{"compound": "radium strontium fluoride (Ra₂SrF₆)", "space_group": "P3̄m1", "method": "HSE06 hybrid DFT", "static permittivity": 9.3}
{"compound": "calcium scandium oxide (CaSc₂O₄)", "space_group": "Fd3̄m", "method": "r2SCAN meta-GGA", "static permittivity": 16.3}